formula, symmetry, case, theory, remark, result
Mg6MnGa2, -, "film with its surfaces parallel to the (10-10) planes, thickness: approx. 14 Å, indexing: ordered cell, substitution: Al for outermost Ga", HSE06, doubtful, work function 3.91 eV
CaLa3Ni14, R3m, -, r²SCAN, -, average net Bader charge per Ca atom 1.25 e; average net Bader charge per La atom 1.34 e; average net Bader charge per Ni atom -0.38 e